DFT results

We ran r²SCAN shifted to the HSE06 gap on Ag2GeS3SeSr (P1) and found that its refractive index at 589 nm (at 47° from a) is 2.51, its refractive index at 589 nm (at 42° from b) is 2.73 and its refractive index at 589 nm (at 49° from c) is 2.77. When Al3N2Y9 (P-3m1) is calculated with r2SCAN meta-GGA, the magnetisation is 0.043 T and the spin polarisation at Fermi level is 23 %. We ran WC on Cl2Rb (I4/mmm) and found that its lowest optical phonon at the zone centre (negative if imaginary) is 23.74 cm⁻¹. We ran HSE06 hybrid DFT on the (11-1) surface of ZnSO4·H2O (C2/c) (ending in O over SOH, from the bulk band edges) and found that its surface ionization energy is 9.8 eV. We ran r²SCAN+rVV10 on glassy Sb12Se39Si22Te27 (remark: a learned potential made the glass; this method failed its lab check; its conductivities tend to be low) and found that its Allen-Feldman thermal conductivity at 300 K is 0.124 W/(m K) and its thermal diffusivity at 300 K is 0.108 mm²/s. We ran r2SCAN meta-GGA on AuMnNi4 (F-43m) and found that its elastic constant (C11) is 271 GPa, its elastic constant (C12) is 131 GPa and its elastic constant (C44) is 90.3 GPa. We ran vdW-DF2 on a (001) film of TiTaSn (about 7 Å thick, with Sb for the outermost Sn) and found that its density of states within about 0.2 eV of the Fermi level is 0.653 states/eV per atom. When the (101) surface of UMn2Ge2 (I4/mmm) (ending in U over Mn) is calculated with r2SCAN meta-GGA, the work function is 2.7 eV. When Ca2HgGe (Fm-3m) is calculated with MACE-MPA-0 (machine-learned potential), the lowest optical phonon at the zone centre (negative if imaginary) is 71.04 cm⁻¹. When Ge4La3Mg7 (C2/m) is calculated with r2SCAN meta-GGA, the elastic constant (C11) is 125 GPa, the elastic constant (C12) is 30.8 GPa, the elastic constant (C13) is 23.1 GPa, the elastic constant (C22) is 115 GPa, the elastic constant (C23) is 41.6 GPa and the elastic constant (C33) is 89.4 GPa. We ran r2SCAN meta-GGA on Mg3Ni7RhY (R3m) and found that its field gradient Vzz (Y) is 0.72 ×10²¹ V/m², its field gradient's asymmetry (Y) is 0.00, its field gradient Vzz (Rh) is -9.83 ×10²¹ V/m² and its field gradient's asymmetry (Rh) is 0.00. When an InP channel with an a-TaO1.82N0.45 dielectric is calculated with r²SCAN with hybrid band edges (remark: a learned potential made the glass; this method failed its lab check), the electron barrier is 1.53 eV and the hole barrier is 1.316 eV. When CrIr2Mg (P4/mmm) is calculated with r2SCAN meta-GGA, the unscreened plasma energy of free electrons is 3.61 eV, the lowest plasmon is 17.10 eV, the plasmonic quality −ε1/ε2 at 633 nm is 0.08, the sunlight absorbed by an opaque piece is 39 %, the daylight through a 10 nm film is 15 % and the mean interband ε2 from 800 to 2500 nm is 37. We ran r2SCAN meta-GGA on AlCCo2La2 (Immm) and found that its rms displacement along one axis at 298 K (La) is 0.096 Å, its rms displacement along one axis at 298 K (Co) is 0.094 Å, its rms displacement along one axis at 298 K (Al) is 0.093 Å and its rms displacement along one axis at 298 K (C) is 0.096 Å. When HfRh4Y3 (P4/mmm) is calculated with r2SCAN meta-GGA, the interband ε2 (3 eV) is 8.9 and the interband ε2 (5 eV) is 9.8. We ran r²SCAN+rVV10 on cubic ScF3(110) on cubic GaAs(110) and found that its work of separation is 0.897 J/m², its shortest distance across is 1.98 Å and its interface dipole is 1.29 eV. When brownmillerite Ca2Cr2O5 is calculated with r²SCAN+U, the highest mode slope is 7.8 cm-1/GPa, the highest mode Gruneisen parameter is 1.35, the least Gruneisen parameter of modes from 50 cm-1 is 0.3 and the bulk modulus is 139 GPa. When a C15 ScNi2(110)/tetragonal InGaAs2(112) [zincblende (110)] Schottky contact is calculated with r²SCAN+rVV10 with HSE06 band edges (remark: this method failed a lab check: a barrier's change between two metals on one substrate), the electron barrier is 0.05 eV and the hole barrier is 0.51 eV. We ran rSCAN on As4Ca3P2Sr3 (P-62m) (remark: doubtful: the gap is so narrow that the bands may be crossed or inverted) and found that its calculated smallest direct gap is 1.054 eV. We ran r2SCAN meta-GGA on BeHgS2 (I-42d) and found that its vibrational free energy (50 K) is 48 meV/atom, its vibrational free energy (100 K) is 44 meV/atom, its vibrational free energy (200 K) is 27 meV/atom, its vibrational free energy (298 K) is 2 meV/atom, its vibrational free energy (600 K) is -115 meV/atom and its vibrational free energy (1000 K) is -328 meV/atom. We ran HSE06 hybrid DFT on Ca2O8Pt3 (R-3m) and found that its calculated band gap is 2.9 eV. When Ti3Cu2Ga (P4/mmm) is calculated with r2SCAN meta-GGA, the mean Bader basin volume (Ti) is 11.4 Å³, the mean Bader basin volume (Cu) is 17.3 Å³ and the mean Bader basin volume (Ga) is 19.3 Å³. When O5Ra4Rb (C2/m) is calculated with HSE06 hybrid DFT, the sizes of the largest moments within atomic spheres (O) is 0.27 μB. When Fm-3m Al(100) on Fddd BaAu2P4(111), fit 3 is calculated with r²SCAN+rVV10 (remark: this method failed a lab check: work of separation), the work of separation is 1.79 J/m². We ran r²SCAN+rVV10 on α-manganese telluride and found that its distance to the next valence band of its spin is 0.00 eV. We ran GLLB-SC on BaSrTe2 (P4/mmm) and found that its calculated smallest direct gap is 3.348 eV. When CsNpVBr6 (P312) is calculated with r²SCAN+U+rVV10, the electron density of states mass is 18 m_e, the effective density of conduction states at 300 K is 1.9e+21 per cm³, the distance to the next conduction band of its spin is 0.10 eV, the hole density of states mass is 15 m_e, the effective density of valence states at 300 K is 1.5e+21 per cm³ and the distance to the next valence band of its spin is 0.10 eV. When C7H8O (P21) is calculated with r²SCAN+rVV10, the electron density of states mass is 3.1 m_e, the effective density of conduction states at 300 K is 1.4e+20 per cm³, the distance to the next conduction band is 0.14 eV, the hole mass is 2.7 m_e, the hole density of states mass is 11 m_e and the effective density of valence states at 300 K is 8.7e+20 per cm³. When (NH4)2C6O8N6 (C2/m) is calculated with r²SCAN+rVV10 shifted to the HSE06 gap, the refractive index at 589 nm (at 47° from c) is 1.58, the refractive index at 589 nm (at 23° from a) is 2.52 and the refractive index at 589 nm (along b) is 4.21. When As2BaO8Zn2 (R-3) is calculated with r2SCAN meta-GGA, the mean electron effective mass is 0.40 m_e. When Al4Ga2O9 (P-3c1) is calculated with DD-r²SCANH with spin-orbit coupling, the calculated band gap is 8.4 eV. When CO8Rb3V (Cm) is calculated with r2SCAN meta-GGA, the elastic constant (C46) is -0.6 GPa.